Calculated properties

With a learned potential, on a structure that the potential relaxed and DFT didn't, we obtain for Co2Ni3Be4Si2 (space group Immm) a MLIP-relaxed volume (no DFT relaxation) of 9.77 A^3/atom, a MLFF formation energy E_form of the MLFF-optimised structure without DFT re-optimisation of -0.401 eV/atom and a MLIP energy above competing phases (MLIP-relaxed structure, no DFT relaxation) of 88 meV atom⁻¹.
With a learned potential, on a structure that the potential relaxed and DFT didn't, we obtain for Ga₆GeHf₁₀ (space group P3̄1m) a MLIP-relaxed volume (no DFT relaxation) of 19.35 A^3/atom, a MLFF formation energy E_form of the MLFF-optimised structure without DFT re-optimisation of -0.523 eV/atom and a MLIP energy above competing phases (MLIP-relaxed structure, no DFT relaxation) of 47 meV atom⁻¹.